Computed values

formula & space group & method & result \\
\hline
AlCu2GaS2Se2 & C2, No. 5 & r2SCAN meta-GGA & index of refraction (polarization at polar angle 28° from z, azimuth 180° from x) 2.700; refractive index for light polarized along the b axis 2.707; index of refraction (polarization at polar angle 62° from z, azimuth 0° from x) 2.710 \\
Mg4SSe3 & Pmn21, No. 31 & r2SCAN meta-GGA & n_a 2.024; refractive index for light polarized along the b axis 2.023; n (E ∥ c) 2.048 \\
O13Pb4Ta2Zr2 & P1, No. 1 & r2SCAN meta-GGA & index of refraction (polarization at polar angle 87° from z, azimuth −1° from x) 2.326; index of refraction (polarization at polar angle 56° from z, azimuth −93° from x) 2.331; index of refraction (polarization at polar angle 34° from z, azimuth 93° from x) 2.366 \\
Mg2N4SiSn & I-42m, No. 121 & r2SCAN meta-GGA & refractive index for light polarized perpendicular to the c axis 2.277; n (E ∥ c) 2.105 \\